DFT results

With rSCAN, we obtain for Li2Pt (space group P63/mmc) a volume of the conventional unit cell (Z = 2) of 81.73 Å³.